DFT results

Al15 As4 Co1 Sb12 (space group R3m)
functional: r²SCAN+rVV10
unit cell volume (hexagonal axes, Z = 3): 2614 Å³
volume per atom: 27.23 Å³

Al1 O6 Sc2 Y1 (space group R$\bar{3}$)
functional: r2SCAN meta-GGA
unit cell volume (hexagonal axes, Z = 3): 353.6 Å³

Nb2 Pt1 V3 (space group P6$_3$/mmc)
functional: r2SCAN meta-GGA
unit cell volume (Z = 2): 183.5 Å³
volume per atom: 15.29 Å³

Ag1 Mg1 Rb1 Te2 (space group I$\bar{4}$m2)
functional: r2SCAN meta-GGA
unit cell volume (10 atoms): 322.8 Å³
volume per atom: 32.28 Å³

Ni1 Pd1 Si2 (space group P2$_1$/m)
functional: r2SCAN meta-GGA
unit cell volume (Z = 2): 107.1 Å³

Br6 Cs1 Hg1 In1 (space group P312)
functional: PET-OMat-S+D3(BJ) (machine-learned potential)
unit cell volume (9 atoms): 352.9 Å³

Ba3 Mn1 S5 (space group P6$_3$/m)
functional: r2SCAN meta-GGA
unit cell volume: 463.5 Å³
number of atoms in the cell: 18
volume per atom: 25.75 Å³

As1 Au2 P1 Se8 (space group P$\bar{4}$)
functional: MACE-MPA-0 (machine-learned potential)
remark: doubtful: it relaxed to a cell whose proportions differ from the given one's by over 8%
unit cell volume (12 atoms): 331.1 Å³

Ag1 As1 O1 Th1 (space group I4/mmm)
functional: r2SCAN meta-GGA
unit cell volume (16 atoms): 296.2 Å³

Cu1 F4 K1 (space group P2$_1$/c)
functional: r2SCAN meta-GGA
unit cell volume: 358.3 Å³
number of formula units Z: 4

B1 Cd1 Li1 O3 (space group P$\bar{1}$)
functional: r²SCAN+rVV10
unit cell volume: 129.5 Å³
number of atoms in the cell: 12

Au2 Gd2 Sn1 (space group P4/mbm)
functional: r2SCAN meta-GGA
unit cell volume (Z = 2): 240.1 Å³

In1 Li1 Te2 (space group P3m1)
functional: PBE+D3(BJ)
unit cell volume (4 atoms): 126.3 Å³
volume per atom: 31.58 Å³

ordered CdSe$_{0.2}$Te$_{0.8}$ (space group I4/mmm)
functional: GGA-PBEsol
unit cell volume (20 atoms): 523.3 Å³

Ag1 Br3 Cs2 (space group Pnma)
functional: r²SCAN+rVV10
unit cell volume: 913.0 Å³
number of atoms in the cell: 24

B2 H1 S1 V5 (space group I4/mcm)
functional: r2SCAN meta-GGA
unit cell volume: 346.0 Å³
number of atoms in the cell: 36

Ta1 W2 (space group P6$_3$/mmc)
functional: HSE06 hybrid DFT
unit cell volume (Z = 4): 207.1 Å³
volume per atom: 17.26 Å³

Cr1 Hf1 N3 V1 (space group P3m1)
functional: SevenNet-0 (machine-learned potential)
unit cell volume (Z = 1): 58.43 Å³
volume per atom: 9.739 Å³

Ag1 I6 Rb2 Sb1 (space group P4/mmm)
functional: GGA-PBEsol
unit cell volume (10 atoms): 416.0 Å³

Ag1 Ba4 Cu1 O6 (space group Cmcm)
functional: r2SCAN meta-GGA
unit cell volume: 847.7 Å³
number of formula units Z: 4

fluorite-type PtGa$_2$ (space group Fm$\bar{3}$m)
functional: GGA-PBE
unit cell volume (12 atoms): 216.9 Å³

Au1 Ge1 Sc1 (space group P6$_3$mc)
functional: PET-OMAD-S (machine-learned potential)
unit cell volume: 108.9 Å³
number of formula units Z: 2

BaSr2InO (space group P4/mmm)
functional: GGA-PBEsol
unit cell volume: 143.5 Å³
number of formula units Z: 1
volume per atom: 28.71 Å³

Fe1 O4 W1 (space group P$\bar{1}$)
functional: r²SCAN+U
unit cell volume (Z = 2): 135.4 Å³